DFT results

| crystal | symmetry | system | method | remark | result | lab value |
|---|---|---|---|---|---|---|
| ferroelectric NbLiO3 | - | - | HSE06+BSE | - | binding energy of the lowest Q = 0 exciton 0.701 eV; photon energy of the first optically allowed exciton resonance 4.574 eV; refractive index n at 589 nm with electron-hole interaction 2.364 | refractive index = 2.3 (at 488 nm, 298 K) |
| RuMn2Si | F-43m | - | DFT-r2SCAN | - | reflectance trough wavelength 570 nm; reflectance R(λ_dip) 47 % | - |
| Sr2CaO3 | Fddd | electrons | HSE06 + SOC | - | (S²σ/τ)_max at room temperature 11 ×10¹⁰ W/(m K² s); (S²σ/τ)_max at T = 600 K 30 ×10¹⁰ W/(m K² s); (S²σ/τ)_max at T = 900 K 51 ×10¹⁰ W/(m K² s) | - |
| Zn3MgTe4 | I-42m | - | r2SCAN+rVV10 | - | cell volume per atom 29.4 Å³/atom | - |
| Cr4CoBeO8 | F-43m | temperature: 300, mass of: Be, mass: 24.3 | Boltzmann equation in r2SCAN+U, with Be's mass set to 24.3 | - | mean fractional linewidth ⟨Γ/ω⟩ at room temperature from the phonon BTE (r2SCAN+U, one element assigned a different mass) 1.00 %; fraction of κ_L due to wave-like tunneling at room temperature from the r2SCAN+U Boltzmann transport equation with one element's atomic mass altered 2.00 %; four-phonon scattering fraction for heat-carrying phonons at room temperature (BTE, r2SCAN+U, one element's mass changed) 4.0 %; Λ_50 at room temperature (phonon BTE, r2SCAN+U, mass of one element changed) 66.2 nm | - |
| Cu5YBa2S6 | C2/m | - | DFT-r2SCAN | - | cell volume per atom 20.2 Å³/atom | - |
| HfFe4Al8 | I4/mmm | Mn substituting for Fe, 25% Mn | N12 | - | electronic density of states near the Fermi level (within about 0.4 eV) 0.632 states/eV per atom; spin polarisation near the Fermi level -11.29 %; total magnetic moment per cell 4.731 μ_B; largest single-site spin moment (m_max) 1.406 μ_B | - |
| Cu2Ni3Ru | P3m1 | - | PET-OMat-S (machine-learned potential) | - | C44 71.61 GPa; polycrystalline Poisson's ratio ν (Hill average) 0.310; longitudinal acoustic velocity (polycrystalline average) 5.641 km/s; transverse acoustic velocity v_T in polycrystalline form 2.961 km/s; Debye temperature from elastic wave velocities 433.4 K | - |
| amorphous Zr16.67Si16.67O66.67 (at.%) | - | oxygen-site chlorine, arithmetic mean over sites, Fermi level at E_V, with respect to molecular Cl2 and molecular O2 | DFT-HSE06 | this method failed its lab check; a learned potential made the glass | defect formation energy (q = +1) -0.33 eV; defect formation energy (q = 0) 4.50 eV | - |
| BaLi2CsBr5 | P4/mmm | - | r2SCAN+rVV10 shifted to the HSE06 gap | - | static refractive index n(0) 1.76; ion-clamped dielectric constant 3.09; index of refraction at 589 nm 1.79; Δn(λ → ∞) 0.011; birefringence value (Δn) at λ = 589 nm 0.012; Abbe value 38 | - |
| BiAgLiNa | F-43m | fixed NaLiAgSb cell | PET-MAD-S 1.6 (machine-learned potential) | without LO-TO splitting | highest phonon wavenumber at q = 0 (without LO–TO splitting) 259 cm^-1 | - |
| Ga3ZnCo3 | Pmc21 | - | DFT-r2SCAN | - | ΔE_f -0.15 eV/atom | - |